DFT results

| compound | symmetry | case | method | remark | result |
|---|---|---|---|---|---|
| C₄H₈BrNO₂ | P2₁2₁2₁, #19 | - | r²SCAN+rVV10 shifted to the HSE06 gap | - | refractive index extrapolated to infinite wavelength 1.64; electronic contribution to the dielectric constant 2.70; index of refraction n for 589 nm light 1.66; long-wavelength birefringence 0.047; optical anisotropy Δn (589 nm) 0.049; Abbe coefficient 51 |
| Nb5Ga2As | I4/mcm | - | r2SCAN | - | NN Ga–Ga separation 2.47 angstrom; dNN(Nb–Ga) 2.62 angstrom; dNN(Nb–As) 2.76 angstrom |
| BaAgCu | P6̄m2, #187 | - | LDA (VWN) | - | computed electronic band gap 0.00 eV |
| MgV4O10 | Pm | - | r²SCAN+U shifted to the HSE06 gap | - | index of refraction at 589 nm for light polarized 21° from the c-axis 2.29; refractive index for 589 nm light polarised at an angle of 3° to the b-axis 2.35; RI at 589 nm (vibration direction 19° from a) 2.59 |
| Ca₂Ir₂InGa₃ | Cm, #8 | - | r2SCAN | - | average net Bader charge per Ca atom 1.39 e; average net Bader charge per Ir atom -1.62 e; average net Bader charge per In atom 0.11 e; average net Bader charge per Ga atom 0.11 e |
| ordered FeTe₀.₂₅Se₀.₇₅ | Amm2, #38 | temperature: 300 K | r²SCAN+rVV10 | - | κL 4.9 W/(m K); phonon thermal conductivity of the isotopically pure crystal 5.0 W/(m K); κph with boundary scattering for 100 nm grains 3.2 W/(m K); lattice thermal diffusivity αL 2.8 mm²/s; constant-volume volumetric heat capacity ρc_v 1.76 MJ/(m³ K); heat-capacity-weighted relative anharmonic linewidth (% of phonon frequency) 1.3 |
| Y₂TiLi₆ | P6/mmm, #191 | - | MACE-MPA-0 (machine-learned potential) | without LO-TO splitting | highest optical phonon frequency at Γ 397 cm-1 |
| K₂TlNpBr₆ | P2₁/c, #14 | - | r²SCAN+U | - | ΔE_hull 27 meV/atom; volumetric mass density 4.41 g/cm^3 |
| Y₃CoO₆ | Cmc2₁, #36 | - | r²SCAN+U | - | dNN(Co–O) 1.82 angstrom; dNN(Y–O) 2.19 angstrom |
| Co₂Al₂Si | P3̄m1, #164 | - | r2SCAN | - | lattice parameter along the a axis 3.861 angstrom; cell length c 4.906 angstrom; volumetric mass density 5.242 g/cm^3; average nearest-neighbor distance 2.367 angstrom |
| CuAl₂Se₃S | P1, #1 | - | r2SCAN | - | C44 23.8 GPa; C55 21.2 GPa; C66 27.9 GPa; C14 0.2 GPa; C15 -5.2 GPa; C16 -3.9 GPa |
| Ti2Si2O7 | Fdd2 | - | r²SCAN+DMFT at 600 K, paramagnetic | - | largest single-axis instantaneous local moment from dynamical mean-field theory 1.30 Bohr magnetons; largest long-time local moment (z component, paramagnetic DMFT) 0.98 Bohr magnetons; PM-phase electronic gap within DMFT 1.6 eV |